According to HSE06 hybrid DFT, KAuS in Pnma has a unit cell volume (Z = 4) of 390.9 Å³.
According to r2SCAN meta-GGA, CaAuZn₂ in Cmcm has a unit cell volume (Z = 8) of 646.7 Å³.
According to DFT (PBEsol), InAl₆N₇ in R3m has a unit cell volume (hexagonal axes, Z = 3) of 468.1 Å³.
At the MS2 level, ordered SnSbO₂I₀.₅Cl₀.₅ in Amm2 shows a unit cell volume of 387.2 Å³, a number of atoms in the cell of 20 and a volume per atom of 19.36 Å³.
According to PET-MAD-S 1.6 (machine-learned potential), Sc₄CSn₂ in I4/mmm has a unit cell volume (14 atoms) of 298.0 Å³ and a volume per atom of 21.28 Å³.
At the DFT (PBE) level, TaTiC in R3m shows a unit cell volume (hexagonal axes) of 122.7 Å³ and a number of formula units Z of 3.
At the SevenNet-0 (machine-learned potential) level, Rb₂TeSe₄ in C2/m shows a unit cell volume (14 atoms) of 490.5 Å³.
At the DFT (PBEsol) level, TiRhPtAl in I4̄m2 shows a unit cell volume (8 atoms) of 114.1 Å³ and a volume per atom of 14.26 Å³.